DFT results

Task: estimate the PBEsol result for AgLi₄Cl₅ (space group R3m, no. 160) (-1% uniaxial strain along [1-100]).
Answer: elastic strain energy 0.113 meV/atom and uniaxial normal stress (compression negative) -0.168 GPa

Task: estimate the r²SCAN+rVV10 result for the orthorhombic YGe(001)/cubic Cs₂PtCl₆(100) interface.
Answer: shortest distance across the interface 2.53 Å and interfacial dipole shift -1.09 eV